{"formula": "tetragonal SnSiO4", "sg": "I41md, #109", "xc": "DFT (r2SCAN)", "remark": "doubtful: it includes the strain energy of another functional's geometry", "mixing energy relative to SnO2 and SiO2 in the P42/mnm structure [meV per atom]": 138.7}